DFT results

We ran r2SCAN on Sr3Ga4 (space group Immm) and found that its lowest ω_opt(Γ) (< 0 if imaginary) is 60.23 cm⁻¹.

We ran PET-MAD-S 1.6 (machine-learned potential) on CdHg4Te5 (space group R3m) and found that its lowest ω_opt(Γ) (< 0 if imaginary) is 10.70 cm⁻¹, its orientation-averaged phonon thermal conductivity at room temperature is 1.125 W/m-K, its lattice thermal conductivity perpendicular to the c axis at room temperature is 1.132 W/m-K and its average lattice thermal conductivity of the isotopically pure crystal at room temperature is 1.129 W/m-K.

We ran PBEsol on Na2LiSb (space group P63/mmc) and found that its lowest ω_opt(Γ) (< 0 if imaginary) is 52.98 cm⁻¹.

We ran PET-MAD-S 1.6 (machine-learned potential) on ZrTi3Ge2 (space group I4mm) and found that its lowest ω_opt(Γ) (< 0 if imaginary) is 107.7 cm⁻¹.